r2SCAN+rVV10 shifted to the HSE06 gap predicts that pyrite-type CdSe2 (Pa-3, #205) has a refractive index in the long-wavelength limit of 2.90, an electronic contribution to the dielectric constant of 8.40, a refractive index at a wavelength of 589 nm of 3.71, an optical absorption edge at 1 μm⁻¹ (direct transitions only) of 1.75 eV, a calculated energy difference ΔE (absorption onset minus band gap) of 0.25 eV and an optical absorption edge at 10 μm⁻¹ (direct transitions only) of 2.06 eV.
r2SCAN with HSE06 band edges predicts that a missing Cu atom in stannite CuZn2GaS4 has a transition level ε(−1/0) measured from the VBM of 0.11 eV and a transition level ε(−1/0) measured down from the CBM of 2.52 eV.